Calculated properties

monoclinic ordered NbI3.5Cl0.5 (space group Cc) was studied in r2SCAN+D4, where its cell volume equals 1455 Å³ and its number of atoms in the cell equals 40.
LaB2 (space group P6/mmm) was studied in r²SCAN, where its volume of the unit cell (3 atoms) equals 41.49 Å³.